## thortveitite-type Cd2As2O7 (C2/m)
CHGNet 0.3.0 (machine-learned potential) results
unit cell volume: 318.5 Å³
number of formula units Z: 2

## BaMn2Fe4O11 (P63/mmc)
r2SCAN+U results
unit cell volume (36 atoms): 383.0 Å³

## orthorhombic HfMnV (Imma)
WC results
unit cell volume (Z = 4): 176.6 Å³

## monoclinic Mn₂O₇PV (Cm)
PET-OMat-S (machine-learned potential) results
unit cell volume: 276.2 Å³
number of atoms in the cell: 22

## hexagonal BC₂GeV₄ (P6̄m2)
r²SCAN results
unit cell volume (Z = 1): 84.72 Å³
volume per atom: 10.59 Å³

## Zr3Rh2PdAlIn2 (Amm2)
GGA-PBEsol results
unit cell volume: 325.5 Å³
number of atoms in the cell: 18
volume per atom: 18.08 Å³

## tetragonal AuBaSn₃ (I4mm)
r²SCAN results
unit cell volume: 285.9 Å³
number of atoms in the cell: 10
volume per atom: 28.59 Å³

## monoclinic S₃SeSi₂ (P2₁)
HSE06+D3 results
unit cell volume: 300.4 Å³
number of formula units Z: 2

## orthorhombic OsB2 (Pmmn)
PBE+D3 results
unit cell volume (Z = 2): 54.24 Å³

## tetragonal AgAs₂Ga₃Se₂ (P4̄m2)
r²SCAN results
unit cell volume: 190.9 Å³
number of atoms in the cell: 8

## orthorhombic ordered Hf₀.₇₅Zr₀.₂₅Al₃ (Amm2)
GGA-PBE results
remark: doubtful: it relaxed to a cell whose proportions differ from the given one's by over 8%
unit cell volume: 553.4 Å³
number of atoms in the cell: 32

## half-Heusler PtSbTb
r²SCAN results
unit cell volume: 287.4 Å³
number of formula units Z: 4

## La4AuTe3 (Pm-3m)
r2SCAN+rVV10 results
unit cell volume: 263.4 Å³
number of formula units Z: 1
volume per atom: 32.93 Å³

## TiNbN2 (Pmm2)
GGA-PBEsol results
unit cell volume: 40.37 Å³
number of formula units Z: 1
volume per atom: 10.09 Å³

## hexagonal As₄IKO₆ (P6/mmm)
GGA-PBE results
unit cell volume (12 atoms): 239.4 Å³

## monoclinic Ge₇Si₅ (C2)
GGA-PBEsol results
unit cell volume: 460.8 Å³
number of formula units Z: 2

## monoclinic HfSTe (C2/m)
r²SCAN results
unit cell volume (12 atoms): 344.5 Å³
volume per atom: 28.71 Å³

## orthorhombic GaNb (Cmcm)
LDA results
unit cell volume (Z = 4): 126.4 Å³
volume per atom: 15.80 Å³

## rhombohedral K₂Ni₂O₉Se₃ (R3m)
r2SCAN+U results
unit cell volume (hexagonal axes, Z = 3): 683.0 Å³

## monoclinic AgCl₆CuRe (P2₁)
r2SCAN+rVV10 results
unit cell volume: 405.2 Å³
number of formula units Z: 2

## tetragonal Co₄Cu₂Ni₃Pt₃ (I4/mmm)
EAM (force field) results
unit cell volume (Z = 2): 281.8 Å³

## monoclinic HfMoO₄ (P2₁/c)
SevenNet-0 (machine-learned potential) results
unit cell volume (12 atoms): 150.4 Å³

## tetragonal AlO₄P (I4̄2m)
PBE+D3(BJ) results
unit cell volume: 146.3 Å³
number of atoms in the cell: 12

## cubic Cl₃₂Mg₃Tl₂₄Zn (Pm3̄m)
HSEsol results
unit cell volume: 1967 Å³
number of formula units Z: 1
volume per atom: 32.79 Å³

## tetragonal Ag₄Pd₅Zn (P4/mmm)
r²SCAN results
unit cell volume: 156.1 Å³
number of formula units Z: 1

## monoclinic C₄Nb₂TaTi (P2/m)
GGA-PBEsol results
unit cell volume: 85.80 Å³
number of atoms in the cell: 8
volume per atom: 10.72 Å³

## rhombohedral BrClCsLi (R3m)
PET-OMat-S+D3(BJ) (machine-learned potential) results
unit cell volume (hexagonal axes): 348.3 Å³
number of formula units Z: 3

## orthorhombic Al₃Fe₃V₂ (Immm)
r²SCAN results
unit cell volume: 205.1 Å³
number of formula units Z: 2

## orthorhombic BaLi₂Sn (Pmmn)
r2SCAN+rVV10 results
unit cell volume: 224.0 Å³
number of formula units Z: 2

## orthorhombic CaCu₂Li₃ (Cmmm)
r²SCAN results
unit cell volume: 214.1 Å³
number of atoms in the cell: 12

## trigonal HfS₄Sn (P3̄m1)
rev-vdW-DF2 results
unit cell volume: 136.1 Å³
number of atoms in the cell: 6

## ZnP2 (I4122)
r²SCAN results
unit cell volume: 222.4 Å³
number of atoms in the cell: 12